Calculated properties

| crystal | space group | case | theory | remark | result |
|---|---|---|---|---|---|
| HfS2 | R-3m | Al_Hf center | r2SCAN+rVV10 with HSE06 band edges | further charges may be stable | no. of unpaired e⁻ (charge 0) 1; no. of unpaired e⁻ (charge -1) 0.00 |
| AgZnAsO4 | I-4 | Li_Zn center | r2SCAN with HSE06 band edges | further charges may be stable | no. of unpaired e⁻ (charge 0) 1; no. of unpaired e⁻ (charge -1) 0.00 |
| MgCrO4 | Cmcm | Al_Mg center | r2SCAN with HSE06 band edges | further charges may be stable | no. of unpaired e⁻ (charge +1) 0.00; no. of unpaired e⁻ (charge 0) 1 |
| K4SnO4 | P-1 | V on Sn's site | r2SCAN with HSE06 band edges | further charges may be stable; Its formation energy is below zero at every Fermi level, so either the crystal takes up this defect in bulk, or a competing phase that would limit it isn't listed | no. of unpaired e⁻ (charge +1) 0.00; no. of unpaired e⁻ (charge 0) 1 |
| rutile TiO2 | - | Re_Ti center | r2SCAN with HSE06 band edges | - | no. of unpaired e⁻ (charge +3) 0.00; no. of unpaired e⁻ (charge +2) 1; no. of unpaired e⁻ (charge +1) 2; no. of unpaired e⁻ (charge 0) 3; no. of unpaired e⁻ (charge -1) 2; no. of unpaired e⁻ (charge -3) 0.00 |
| monoclinic HfO2 | - | Br_O center, 4e Wyckoff site, (x, y, z) = (0.43, 0.17, 0.66) | r2SCAN with HSE06 band edges | - | no. of unpaired e⁻ (charge +1) 0.00; no. of unpaired e⁻ (charge 0) 1; no. of unpaired e⁻ (charge -1) 0.00 |
| Ba2Hf3O8 | C2/m | O vacancy, site 8j at 0.09 0.22 0.89 | r2SCAN with HSE06 band edges | - | no. of unpaired e⁻ (charge +2) 0.00; no. of unpaired e⁻ (charge +1) 1; no. of unpaired e⁻ (charge 0) 0.00; no. of unpaired e⁻ (charge -1) 1 |
| Cs3IO5 | Cmcm | F on O's site, site 8g at 0.19 0.75 0.25 | r2SCAN with HSE06 band edges | - | no. of unpaired e⁻ (charge +1) 0.00; no. of unpaired e⁻ (charge 0) 1; no. of unpaired e⁻ (charge -1) 0.00 |